Calculated properties

Formula  Symmetry  Theory  Remark  Result
Zn6Hg3CdS10  Pm  SevenNet-l3i5 (machine-learned potential)  -  unit-cell volume (20 atoms) 455.0 Å³
lawrencite (FeCl2)  R-3m  BLYP  it relaxed far from the starting structure  unit-cell volume (hexagonal axes, 9 atoms) 357.2 Å³
AlPdTe2  I-42d  r²SCAN+rVV10  -  volume of the unit cell (Z = 4) 449.1 Å³
Mg3ZnO4  Pm-3m  PET-OMAD-S (machine-learned potential)  -  unit cell volume 75.75 Å³; number of formula units Z 1; volume per atom 9.469 Å³
Ga3CuIr4  Fmmm  r²SCAN  -  unit cell volume (32 atoms) 433.3 Å³; volume per atom 13.54 Å³
TlMo6S8  R-3  r²SCAN  -  cell volume (hexagonal axes) 882.0 Å³; number of atoms in the cell 45; volume per atom 19.60 Å³
L11 CuPt  -  DFT-LDA  -  unit cell volume (hexagonal axes) 78.55 Å³; number of atoms in the cell 6
MgSiAs2O8  Amm2  r²SCAN  -  unit cell volume 268.1 Å³; number of atoms in the cell 24
VSc2LiB4N2  R-3m  r²SCAN  -  volume of the unit cell (hexagonal axes) 295.5 Å³; number of formula units Z 3
SnNbHf2S8  P2/m  HSE06+D3(BJ)  -  unit cell volume 246.2 Å³; number of atoms in the cell 12
Ir3Nb3Ge2Si  P-62m  PET-OMat-S (machine-learned potential)  -  unit cell volume (Z = 1) 140.5 Å³
CdHg5Nb3Ta18Ti3  Cmm2  r²SCAN  -  unit cell volume (Z = 2) 1112 Å³
SbAsBi6  R3m  r²SCAN  -  unit cell volume (hexagonal axes) 835.8 Å³; number of formula units Z 3
MgMnNi4Au2N2  I4/mmm  optPBE-vdW  not the ground state  cell volume 243.0 Å³; number of atoms in the cell 20; volume per atom 12.15 Å³
InAlAsSb  Pmm2  MACE-MPA-0 (machine-learned potential)  -  cell volume 117.7 Å³; number of formula units Z 1
TaAs  Pnma  GGA-PBEsol  -  cell volume V 139.0 Å³; number of formula units Z 4